Computed values

| crystal | symmetry | case | method | strain component in the direction normal to (001) [%] |
|---|---|---|---|---|
| PdCu₂Al₃ | P4/mmm | biaxially strained by -0.8% in the (001) plane | r²SCAN | 1.430 |
| HfZrO₄ | P4̄m2 | biaxially strained by +1.2% in the (001) plane | GGA-PBEsol | -0.471 |
| HgI | I4/mmm | biaxially strained by -3% in the (001) plane | HSE06+D3 | 0.547 |
| Pd₄Cu₃Ge | I4/mmm | biaxially strained by -1.2% in the (001) plane | r²SCAN | 1.793 |
| Nb₅Te₄ | I4/m | biaxially strained by -1% in the (001) plane | r²SCAN | 1.274 |